Simulation summary

- A15 vanadium-gallium: r²SCAN mean on site force constant (V) 130 N/m, mean on site force constant (Ga) 160 N/m